Simulation summary

Compound	Symmetry	Case	Functional	50% thermal conductivity accumulation frequency at 100 nm grain size [cm^-1]	90% thermal conductivity accumulation frequency at 100 nm grain size [cm^-1]
HfTeSe	C2/m	for T = 300 K	r²SCAN+rVV10	48	108